Simulation summary

Hf3Ti3Al2 [Pmmm]
functional: r2SCAN meta-GGA
log moment slope with log volume: 8.87
hydrostatic bulk modulus: 104 GPa

Mo3CrB4 [Imm2]
functional: r2SCAN meta-GGA
largest spin moment within a sphere: 1.55 μB

C3H5N9 [P-1], -2% biaxial strain in the (001) plane
functional: r2SCAN meta-GGA
calculated smallest direct gap: 3.738 eV

TlTiF5 [Pnma]
functional: r2SCAN+rVV10
energy of formation: -3.26 eV per atom

Hg2Zn2Se3Te [C2]
functional: Stillinger-Weber (force field)
remark: without LO-TO splitting
top optical phonon: 310 cm⁻¹

MgCrO4 [Cmcm], at 300 K
functional: r2SCAN meta-GGA
cubic forces at classical thermal displacements percent of harmonic: 13
four phonon percent of heat carrying phonons scattering: 8
tunnelling percent of conductivity: 3

Gd3MgAlS7 [P63]
functional: r2SCAN meta-GGA
mean on site force constant (Gd): 115 N/m
mean on site force constant (Mg): 107 N/m
mean on site force constant (Al): 215 N/m
mean on site force constant (S): 122 N/m

RuCo6Ni [P4/mmm]
functional: SevenNet-0 (machine-learned potential)
elastic constant C44: 71.39 GPa
Poisson's ratio (Hill average): 0.377
longitudinal speed of sound in a polycrystal: 5.232 km/s
transverse speed of sound in a polycrystal: 2.328 km/s
elastic Debye temperature: 350.3 K

Ba4As2S [I-42d]
functional: r2SCAN and r2SCAN+rVV10
static permittivity: 22.4

RhGeTe3 [R-3], point defect H_i
functional: r2SCAN+rVV10 with HSE06 band edges
zero phonon line (hole capture at charge 0): 0.34 eV
relaxation energy (hole capture at charge 0): 0.24 eV

Ag5Au [P-62m]
functional: r2SCAN meta-GGA
interband ε2 (3 eV): 2.3
interband ε2 (5 eV): 4.0

Mn5Co [P4/mmm]
functional: r2SCAN meta-GGA
nearest neighbours (Mn–Co): 2.50 Å
nearest neighbours (Mn–Mn): 2.61 Å